{"compound": "MnHPO3", "space_group": "P21/c", "method": "r2SCAN+U", "shear modulus [GPa]": 27.1, "Young's modulus [GPa]": 70.8, "Poisson ratio": 0.30, "density [g/cm³]": 3.15, "hydrostatic bulk modulus [GPa]": 59.9, "universal anisotropy index": 0.29}
{"compound": "Pt6CuIn", "space_group": "P4/mmm", "method": "DFT (r2SCAN)", "shear modulus [GPa]": 59.3, "Young's modulus [GPa]": 164, "Poisson ratio": 0.38, "density [g/cm³]": 18.3, "hydrostatic bulk modulus [GPa]": 230, "universal anisotropy index": 0.51}